MgI2·2H2O (No. 12) / r2SCAN+rVV10 / electric field gradient V_zz at I 10.1 ×10²¹ V/m² / iodine electric field gradient (EFG) asymmetry parameter 0.75 / absolute value of eQV_zz/h at the iodine nucleus 168 MHz / highest-frequency I NQR line 46.4 MHz
Sc2FeGe2 (No. 55) / r²SCAN / electric field gradient V_zz at Sc -0.72 ×10²¹ V/m² / scandium electric field gradient (EFG) asymmetry parameter 0.11 / absolute value of eQV_zz/h at the scandium nucleus 3.84 MHz / highest-frequency Sc NQR line 0.822 MHz / electric field gradient V_zz at Fe -5.82 ×10²¹ V/m² / iron electric field gradient (EFG) asymmetry parameter 0.24
RbTlTeSe4 (No. 8) / r2SCAN+rVV10 / electric field gradient V_zz at Te -100 ×10²¹ V/m² / tellurium electric field gradient (EFG) asymmetry parameter 0.03
europium chlorapatite (Eu5(PO4)3Cl) / r²SCAN / electric field gradient V_zz at P 0.65 ×10²¹ V/m² / phosphorus electric field gradient (EFG) asymmetry parameter 0.13 / electric field gradient V_zz at Cl 2.65 ×10²¹ V/m² / chlorine electric field gradient (EFG) asymmetry parameter 0.00 / absolute value of eQV_zz/h at the chlorine nucleus 5.24 MHz / highest-frequency Cl NQR line 2.62 MHz
KPbMnCl6 (No. 15) / r2SCAN+U+rVV10 / electric field gradient V_zz at Mn -3.66 ×10²¹ V/m² / manganese electric field gradient (EFG) asymmetry parameter 0.06 / absolute value of eQV_zz/h at the manganese nucleus 29.2 MHz / highest-frequency Mn NQR line 8.75 MHz
SrZnAsF (No. 129) / r²SCAN / electric field gradient V_zz at F 0.58 ×10²¹ V/m² / fluorine electric field gradient (EFG) asymmetry parameter 0.00
Sr2Cu2HfS5 (No. 12) / r²SCAN / electric field gradient V_zz at Sr 5.27 ×10²¹ V/m² / strontium electric field gradient (EFG) asymmetry parameter 0.40 / absolute value of eQV_zz/h at the strontium nucleus 38.8 MHz / highest-frequency Sr NQR line 6.39 MHz / electric field gradient V_zz at Cu 2.12 ×10²¹ V/m² / copper electric field gradient (EFG) asymmetry parameter 0.34
ordered Zn2In0.5Ga0.5 (No. 216) / r²SCAN / electric field gradient V_zz at Zn -3.10 ×10²¹ V/m² / zinc electric field gradient (EFG) asymmetry parameter 0.00 / absolute value of eQV_zz/h at the zinc nucleus 9.16 MHz / highest-frequency Zn NQR line 2.75 MHz / electric field gradient V_zz at In 0.00 ×10²¹ V/m² / electric field gradient V_zz at Ga 0.00 ×10²¹ V/m²
Cs2AgSnBr5 (No. 36) / r2SCAN+rVV10 / electric field gradient V_zz at Ag 9.65 ×10²¹ V/m² / silver electric field gradient (EFG) asymmetry parameter 0.28 / electric field gradient V_zz at Sn -7.30 ×10²¹ V/m² / tin electric field gradient (EFG) asymmetry parameter 0.41
Ca2Rh2ZnAl (No. 72) / r²SCAN / electric field gradient V_zz at Zn 1.05 ×10²¹ V/m² / zinc electric field gradient (EFG) asymmetry parameter 0.01 / absolute value of eQV_zz/h at the zinc nucleus 3.10 MHz / highest-frequency Zn NQR line 0.929 MHz / electric field gradient V_zz at Al -0.93 ×10²¹ V/m² / aluminum electric field gradient (EFG) asymmetry parameter 0.78
YIn(AsO4)2 (I-4m2) / r²SCAN / electric field gradient V_zz at Y 0.79 ×10²¹ V/m² / yttrium electric field gradient (EFG) asymmetry parameter 0.00 / electric field gradient V_zz at In -1.76 ×10²¹ V/m² / indium electric field gradient (EFG) asymmetry parameter 0.00 / absolute value of eQV_zz/h at the indium nucleus 32.9 MHz / highest-frequency In NQR line 5.48 MHz
Ta3FeB7 (Cmcm) / r²SCAN / electric field gradient V_zz at Fe -1.83 ×10²¹ V/m² / iron electric field gradient (EFG) asymmetry parameter 0.32
SrNb7O9 (No. 123) / r²SCAN / electric field gradient V_zz at Sr 0.44 ×10²¹ V/m² / strontium electric field gradient (EFG) asymmetry parameter 0.00 / absolute value of eQV_zz/h at the strontium nucleus 3.26 MHz / highest-frequency Sr NQR line 0.543 MHz
C21H14F2OS (P21) / r2SCAN+rVV10 / electric field gradient V_zz at O 14.5 ×10²¹ V/m² / oxygen electric field gradient (EFG) asymmetry parameter 0.38 / absolute value of eQV_zz/h at the oxygen nucleus 8.99 MHz / highest-frequency O NQR line 2.63 MHz / electric field gradient V_zz at S -26.7 ×10²¹ V/m² / sulfur electric field gradient (EFG) asymmetry parameter 0.66
TlAsBr4 (C2/c) / r2SCAN+rVV10 / electric field gradient V_zz at Tl -7.88 ×10²¹ V/m² / thallium electric field gradient (EFG) asymmetry parameter 0.00 / electric field gradient V_zz at As -6.90 ×10²¹ V/m² / arsenic electric field gradient (EFG) asymmetry parameter 0.32 / absolute value of eQV_zz/h at the arsenic nucleus 51.9 MHz / highest-frequency As NQR line 26.4 MHz
C18H34MgN4O14 (P-1) / r2SCAN+rVV10 / electric field gradient V_zz at Mg -0.84 ×10²¹ V/m² / magnesium electric field gradient (EFG) asymmetry parameter 0.83 / absolute value of eQV_zz/h at the magnesium nucleus 4.02 MHz / highest-frequency Mg NQR line 1.09 MHz
KBa2InI6 (No. 146) / r2SCAN+rVV10 / electric field gradient V_zz at K 0.41 ×10²¹ V/m² / potassium electric field gradient (EFG) asymmetry parameter 0.00 / absolute value of eQV_zz/h at the potassium nucleus 0.605 MHz / highest-frequency K NQR line 0.302 MHz / electric field gradient V_zz at In 0.78 ×10²¹ V/m² / indium electric field gradient (EFG) asymmetry parameter 0.00
Ra3TcO6 (No. 12) / r²SCAN / electric field gradient V_zz at Tc 8.43 ×10²¹ V/m² / technetium electric field gradient (EFG) asymmetry parameter 0.10 / absolute value of eQV_zz/h at the technetium nucleus 26.3 MHz / highest-frequency Tc NQR line 4.38 MHz
Ni9Al2Sb (No. 123) / r²SCAN / electric field gradient V_zz at Al -0.06 ×10²¹ V/m² / aluminum electric field gradient (EFG) asymmetry parameter 0.00 / absolute value of eQV_zz/h at the aluminum nucleus 0.220 MHz / highest-frequency Al NQR line 0.066 MHz / electric field gradient V_zz at Sb 6.02 ×10²¹ V/m² / antimony electric field gradient (EFG) asymmetry parameter 0.00
C18H10F2N2O4 (No. 14) / r2SCAN+rVV10 / electric field gradient V_zz at N -8.04 ×10²¹ V/m² / nitrogen electric field gradient (EFG) asymmetry parameter 0.29 / absolute value of eQV_zz/h at the nitrogen nucleus 3.97 MHz / highest-frequency N NQR line 3.26 MHz / electric field gradient V_zz at F 28.5 ×10²¹ V/m² / fluorine electric field gradient (EFG) asymmetry parameter 0.14
SrAcAgSe3 (No. 11) / r2SCAN+rVV10 / electric field gradient V_zz at Ag 2.92 ×10²¹ V/m² / silver electric field gradient (EFG) asymmetry parameter 0.11 / electric field gradient V_zz at Sr -1.87 ×10²¹ V/m² / strontium electric field gradient (EFG) asymmetry parameter 0.08 / absolute value of eQV_zz/h at the strontium nucleus 13.8 MHz / highest-frequency Sr NQR line 2.30 MHz
Ba2YGaS5 (No. 2) / r2SCAN+rVV10 / electric field gradient V_zz at Y 2.95 ×10²¹ V/m² / yttrium electric field gradient (EFG) asymmetry parameter 0.57 / electric field gradient V_zz at Ga 4.53 ×10²¹ V/m² / gallium electric field gradient (EFG) asymmetry parameter 0.88 / absolute value of eQV_zz/h at the gallium nucleus 18.7 MHz / highest-frequency Ga NQR line 10.5 MHz
Ba8Sb5Te (No. 82) / r2SCAN+rVV10 / electric field gradient V_zz at Te 4.60 ×10²¹ V/m² / tellurium electric field gradient (EFG) asymmetry parameter 0.00
BaYNiS3 (No. 63) / r²SCAN / electric field gradient V_zz at Ba -3.49 ×10²¹ V/m² / barium electric field gradient (EFG) asymmetry parameter 0.51 / absolute value of eQV_zz/h at the barium nucleus 19.9 MHz / highest-frequency Ba NQR line 10.4 MHz / electric field gradient V_zz at Y 2.16 ×10²¹ V/m² / yttrium electric field gradient (EFG) asymmetry parameter 0.57
Rb4AuSb (No. 15) / r²SCAN / electric field gradient V_zz at Sb 6.16 ×10²¹ V/m² / antimony electric field gradient (EFG) asymmetry parameter 0.36 / absolute value of eQV_zz/h at the antimony nucleus 80.9 MHz / highest-frequency Sb NQR line 23.7 MHz
Lu6IrO12 (R-3) / r²SCAN / electric field gradient V_zz at Lu -30.5 ×10²¹ V/m² / lutetium electric field gradient (EFG) asymmetry parameter 0.30 / absolute value of eQV_zz/h at the lutetium nucleus 2571 MHz / highest-frequency Lu NQR line 546 MHz
CuGe2SiAs4 (No. 42) / r²SCAN / electric field gradient V_zz at Cu -1.86 ×10²¹ V/m² / copper electric field gradient (EFG) asymmetry parameter 0.39 / absolute value of eQV_zz/h at the copper nucleus 9.92 MHz / highest-frequency Cu NQR line 5.08 MHz / electric field gradient V_zz at Ge -2.23 ×10²¹ V/m² / germanium electric field gradient (EFG) asymmetry parameter 0.20
HoPS (No. 62) / r²SCAN / electric field gradient V_zz at P -11.3 ×10²¹ V/m² / phosphorus electric field gradient (EFG) asymmetry parameter 0.57
Ba2RhZn (No. 194) / r2SCAN+rVV10 / electric field gradient V_zz at Zn 8.16 ×10²¹ V/m² / zinc electric field gradient (EFG) asymmetry parameter 0.00 / absolute value of eQV_zz/h at the zinc nucleus 24.1 MHz / highest-frequency Zn NQR line 7.23 MHz
MgAg2Ga4 (No. 44) / r²SCAN / electric field gradient V_zz at Mg 1.76 ×10²¹ V/m² / magnesium electric field gradient (EFG) asymmetry parameter 0.01 / absolute value of eQV_zz/h at the magnesium nucleus 8.47 MHz / highest-frequency Mg NQR line 2.54 MHz / electric field gradient V_zz at Ga -3.26 ×10²¹ V/m² / gallium electric field gradient (EFG) asymmetry parameter 0.41
TlCrO4Br (No. 12) / r²SCAN / electric field gradient V_zz at Tl -6.36 ×10²¹ V/m² / thallium electric field gradient (EFG) asymmetry parameter 0.32 / electric field gradient V_zz at Cr 0.53 ×10²¹ V/m² / chromium electric field gradient (EFG) asymmetry parameter 0.24 / absolute value of eQV_zz/h at the chromium nucleus 1.92 MHz / highest-frequency Cr NQR line 0.970 MHz
CaAu5Ge2 (No. 71) / r²SCAN / electric field gradient V_zz at Ca 1.55 ×10²¹ V/m² / calcium electric field gradient (EFG) asymmetry parameter 0.13 / absolute value of eQV_zz/h at the calcium nucleus 1.53 MHz / highest-frequency Ca NQR line 0.327 MHz / electric field gradient V_zz at Ge 7.87 ×10²¹ V/m² / germanium electric field gradient (EFG) asymmetry parameter 0.28